Computed values

double perovskite Cs2AgAsCl6 in Fm-3m by r2SCAN -> cell volume 1137 Å³, number of formula units Z 4
LaHS2 in No. 11 by optB88-vdW -> unit-cell volume (8 atoms) 179.5 Å³, volume per atom 22.44 Å³